Sr2YVO6 [C2/m, No. 12]
functional: DFT (r2SCAN)
energy separation ΔE to the next valence band: 0.10 eV

Cs2BeTiS4 [Fddd, No. 70]
functional: r2SCAN+rVV10
energy separation ΔE to the next valence band: 0.00 eV

C7H15BF3N3O3S [P-1, No. 2]
functional: r2SCAN+rVV10
energy separation ΔE to the next valence band: 0.00 eV

BaCd2O3 [Pmmn, No. 59]
functional: DFT (r2SCAN)
energy separation ΔE to the next valence band: 0.00 eV

CaCdO2 [P4/mmm, No. 123]
functional: DFT (r2SCAN)
energy separation ΔE to the next valence band: 0.15 eV

Cs2CeSnSe4 [P2/m, No. 10]
functional: r2SCAN+rVV10
energy separation ΔE to the next valence band: 1.05 eV

SrPrCuSe2S [Cmcm, No. 63]
functional: DFT (r2SCAN)
energy separation ΔE to the next valence band: 0.00 eV

RbRh5S8 [C2/m, No. 12]
functional: DFT (r2SCAN)
energy separation ΔE to the next valence band: 0.16 eV